Formula & Symmetry & Method & Heat of formation [eV per atom] \\
\hline
Ti$_{3}$N & R-3c & RPA@r²SCAN & -0.96 \\
Cr$_{2}$W$_{2}$O$_{9}$ & C2/c & r²SCAN & -2.30 \\